Simulation summary

hexagonal intermetallic MoAl<sub>2</sub> (No. 181) by r²SCAN+SOC → cell volume (Z = 3) 136.8 Å³
orthorhombic hafnium niobium nitride HfNb<sub>4</sub>N<sub>5</sub> (No. 71) by PBEsol → volume of the unit cell 213.7 Å³, number of formula units Z 2
trigonal K<sub>3</sub>SO<sub>2</sub> (No. 143) by SevenNet-l3i5 (machine-learned potential) → cell volume V (12 atoms) 280.1 Å³
ScBi2AlO6 (R3) by SevenNet-0 (machine-learned potential) → cell volume V (hexagonal axes) 379.9 Å³, number of atoms in the cell 30
monoclinic Y<sub>4</sub>ScSiTe<sub>5</sub> (No. 12) by MACE-MPA-0 (machine-learned potential) → unit-cell volume 669.2 Å³, number of atoms in the cell 22
rhombohedral cadmium zinc selenide CdZn<sub>3</sub>Se<sub>4</sub> (No. 160) by Stillinger-Weber (force field) → cell volume V (hexagonal axes) 574.1 Å³, number of formula units Z 3
rhombohedral magnesium cadmium germanide Mg<sub>3</sub>CdGe<sub>8</sub> (No. 166) by MACE-MPA-0 (machine-learned potential) → volume of the conventional unit cell (hexagonal axes) 777.1 Å³, number of atoms in the cell 36, volume per atom 21.59 Å³
trigonal intermetallic CaMg<sub>2</sub>Bi<sub>2</sub> (No. 164) by LDA → unit cell volume 143.0 Å³, number of atoms in the cell 5
rhombohedral lead cadmium sulfide Pb<sub>3</sub>Cd<sub>2</sub>S<sub>5</sub> (No. 160) by r²SCAN+rVV10 → cell volume (hexagonal axes) 793.5 Å³, number of atoms in the cell 30, volume per atom 26.45 Å³
orthorhombic strontium calcium silver fluoride SrCaAgF<sub>5</sub> (No. 63) by r2SCAN → unit cell volume 468.8 Å³, number of formula units Z 4, volume per atom 14.65 Å³
trigonal SnSiTe<sub>3</sub> (No. 162) by r²SCAN+rVV10 → volume of the unit cell 315.9 Å³, number of atoms in the cell 10
rhombohedral B<sub>3</sub>AlPSb<sub>3</sub> (No. 160) by HSEsol → volume of the unit cell (hexagonal axes) 437.3 Å³, number of formula units Z 3